Task: estimate the r²SCAN result for Ba$_{2}$Zn(BO$_{3}$)$_{2}$ [R$\bar{3}$m].
Answer: average self-force constant of Ba 122 N/m, average self-force constant of Zn 109 N/m, average self-force constant of B 582 N/m and average self-force constant of O 276 N/m

Task: estimate the r²SCAN result for Sm$_{3}$ReO$_{7}$ [Amm2].
Answer: average self-force constant of Sm 213 N/m, average self-force constant of Re 577 N/m and average self-force constant of O 187 N/m

Task: estimate the r²SCAN result for Sr$_{2}$CaF$_{6}$ [Immm].
Answer: average self-force constant of Sr 145 N/m, average self-force constant of Ca 118 N/m and average self-force constant of F 79 N/m

Task: estimate the r²SCAN result for Gd3CuSnS7 [P63].
Answer: average self-force constant of Gd 110 N/m, average self-force constant of Cu 107 N/m, average self-force constant of Sn 242 N/m and average self-force constant of S 122 N/m

Task: estimate the r²SCAN+rVV10 result for C$_{8}$H$_{24}$Cl$_{4}$N$_{2}$Pb [Cmc2$_{1}$].
Answer: average self-force constant of N 970 N/m, average self-force constant of H 232 N/m, average self-force constant of Pb 74 N/m, average self-force constant of C 818 N/m and average self-force constant of Cl 38 N/m

Q: What does r²SCAN+rVV10 give for MnGeSe$_{3}$ [P2$_{1}$/m]?
A: The average self-force constant of Mn is 131 N/m, the average self-force constant of Ge is 99 N/m and the average self-force constant of Se is 88 N/m.

Q: What does r²SCAN+U give for johannsenite (CaMnSi$_{2}$O$_{6}$)?
A: The average self-force constant of Ca is 123 N/m, the average self-force constant of Mn is 156 N/m, the average self-force constant of Si is 722 N/m and the average self-force constant of O is 309 N/m.

Q: What does r²SCAN+rVV10 give for MgZnSe$_{2}$ [Pmn2$_{1}$]?
A: The average self-force constant of Mg is 104 N/m, the average self-force constant of Zn is 97 N/m and the average self-force constant of Se is 127 N/m.

Q: What does r²SCAN give for Ti(AsO$_{4}$)F [C2/c]?
A: The average self-force constant of Ti is 368 N/m, the average self-force constant of As is 763 N/m, the average self-force constant of O is 279 N/m and the average self-force constant of F is 126 N/m.

Task: estimate the r²SCAN result for La2ZrS5 [Pnma].
Answer: average self-force constant of La 119 N/m, average self-force constant of Zr 174 N/m and average self-force constant of S 109 N/m

Task: estimate the r²SCAN+rVV10 result for americium(II) iodide [P2$_{1}$/c].
Answer: average self-force constant of Am 60 N/m and average self-force constant of I 49 N/m

Q: What does r²SCAN give for molybdenum digermanide [Pnma]?
A: The average self-force constant of Mo is 287 N/m and the average self-force constant of Ge is 175 N/m.